Simulation summary

PBEsol predicts that Rh8Cu [I4/mmm] has an energy of formation of 0.1 eV per atom.
r²SCAN gives cubic perovskite BaNbO₃ [Pm3̄m, no. 221] a root-mean-square Fermi velocity of 6.82 10⁵ m/s, a plasma frequency along a of 4.69 eV, a plasma frequency along b of 4.69 eV and a plasma frequency along c of 4.69 eV.
PBEsol+DMFT predicts that RhPt2Ge4 [C2/m] has a largest lasting moment of a d shell in the paramagnet of 0.033 μB, a largest instantaneous moment of a d shell of 1.150 μB and a mass enhancement of the quasiparticles of 1.023.
r2SCAN+rVV10 gives Ca6Se5S [C2/m] (at 300 K) a lattice thermal conductivity within one 100 nm grain (a) of 5.9 W/(m K), a lattice thermal conductivity within one 100 nm grain (b) of 5.3 W/(m K) and a lattice thermal conductivity within one 100 nm grain (c) of 5.9 W/(m K).
r²SCAN predicts that SrAl₂(SeO₃)₄ [P1̄, no. 2] has an electron density of states mass of 5.2 m_e, an effective density of conduction states at 300 K of 3e+20 per cm³, a distance to the next conduction band of 0.00 eV, a hole mass of 8.5 m_e, a hole density of states mass of 6.0 m_e and an effective density of valence states at 300 K of 3.7e+20 per cm³.
r2SCAN+rVV10 predicts that C₈H₁₆Cu₄I₄S₄ [P4/n, no. 85] has a mean electron mass of 0.65 electron masses.
r2SCAN+rVV10 predicts that La6As3P2O [C2/m] has a field gradient Vzz (P) of -0.33 ×10²¹ V/m², a field gradient's asymmetry (P) of 0.70, a field gradient Vzz (O) of 1.15 ×10²¹ V/m², a field gradient's asymmetry (O) of 0.81, a quadrupole coupling size (O) of 0.710 MHz and a highest NQR line (O) of 0.194 MHz.
r2SCAN+rVV10 gives SrHgGeSe₄ [Ama2, no. 40] a quadrupole coupling size (Ge) of 13.3 MHz and a highest NQR line (Ge) of 2.10 MHz.
r2SCAN with HSE06 band edges gives a vanadium atom occupying a Ti lattice site in Ti₂O(PO₄)₂ [P1̄, no. 2] (Wyckoff position 2i (0.14, 0.38, 0.31), at the chemical potential limit that most favours the defect) a formation energy with Fermi level at valence band top (charge +1) of -2.60 eV and a formation energy with Fermi level at valence band top (charge -1) of 3.92 eV.
r²SCAN gives RhIrAsO₆ [P3̄1c, no. 163] a net moment of 0.1 μB per atom.
r2SCAN+U gives Ca2VF8 [C2/m] a mean Bader charge (Ca) of 1.71 e, a mean Bader charge (V) of 2.46 e and a mean Bader charge (F) of -0.73 e.
r2SCAN+rVV10 gives α-NiMoO4 [C2/m] (+2.4% biaxial strain in the (100) plane) a net moment of 0.3 μB per atom.
r²SCAN predicts that intermetallic ZrNbV₄ [F4̄3m, no. 216] (-1% strain applied along the [111] axis) (remark: without LO-TO splitting) has a top optical phonon of 286 cm⁻¹.
r²SCAN predicts that Co5B16 [Pmma] (at 600 K) has a frequency below which heat is carried in 100 nm grains (50%) of 132 cm-1 and a frequency below which heat is carried in 100 nm grains (90%) of 473 cm-1.
r2SCAN+rVV10 predicts that Tl₂ZnSiTe₄ [I4̄2m, no. 121] has a field gradient Vzz (Si) of 0.014 ×10²¹ V/m², a field gradient's asymmetry (Si) of 0.00, a field gradient Vzz (Te) of 38.1 ×10²¹ V/m² and a field gradient's asymmetry (Te) of 0.36.
r2SCAN + spin-orbit coupling gives Zr₂InC MAX phase [P6₃/mmc, no. 194] (remark: The undoped crystal's own electrons and holes change the coefficient by 10 μV/K or more up to 10²¹ per cm³ at 300 K, up to 10²¹ at 600 K and up to 10²¹ at 900 K, and the second set's often at heavier doping and lower temperature too. Those values hang on the overlap, and on giving electrons and holes the same relaxation time. r2SCAN can close a real gap. HSE06 gives these bands no gap) a undoped Seebeck coefficient (300 K) of 3 μV/K, a undoped Seebeck coefficient (600 K) of 8 μV/K and a undoped Seebeck coefficient (900 K) of 12 μV/K.
r2SCAN with HSE06 band edges predicts that a Li atom occupying a Ca lattice site (Li_Ca) in double perovskite Sr₂CaWO₆ [P2₁/c, no. 14] (Δμ at the growth limit of lowest defect ΔH_f) has a formation energy with Fermi level in mid gap of 0.03 eV.
r²SCAN predicts that cesium scandium sulfide (CsScS₂) [P6₃/mmc, no. 194] (at p = 2 GPa) has a mean electron mass of 0.55 electron masses.
rev-vdW-DF2 gives CaPS3 [R-3] (+3% uniaxial strain along [1-100]) an energy relative to the unstrained cell of 3.740 meV/atom and a uniaxial stress, positive in tension of 1.700 GPa.
PBEsol+DMFT predicts that intermetallic RhCo₃Ag₃Pt [P4̄m2, no. 115] has a largest lasting moment of a d shell in the paramagnet of 1.803 μB and a largest instantaneous moment of a d shell of 1.947 μB.
PBEsol predicts that sodium lithium tin bromide (NaLiSn₂Br₆) [R3, no. 146] (remark: without LO-TO splitting) has a top optical phonon of 212 cm⁻¹.
HSE06 predicts that cesium potassium zirconium fluoride (Cs₂KZrF₆) [R3̄, no. 148] has a sizes of the largest moments within atomic spheres (Zr) of 0.39 μB.
r2SCAN with HSE06 band edges predicts that a Zr atom occupying an Y lattice site (Zr_Y) in LaYZn₂As₂O₂ [P4mm, no. 99] has an emission width at 300 K (hole capture at charge 0) of 0.36 eV.
r²SCAN gives intermetallic Ta₂Mo₃ [P4/mmm, no. 123] a mean Bader basin volume (Ta) of 15.4 Å³ and a mean Bader basin volume (Mo) of 17.1 Å³.